Computed values

- ordered Hf<sub>0.5</sub>Zr<sub>0.5</sub>O<sub>2</sub> (Pmn2<sub>1</sub>), -1.5% uniaxial deformation along [100]: PET-OMAD-S (machine-learned potential) atomic volume 9.8 Å^3/atom
- MgTi<sub>4</sub>Ni<sub>4</sub>ZnGe<sub>5</sub> (R3m): HSE06 hybrid DFT computed band gap E<sub>g</sub> 0.12 eV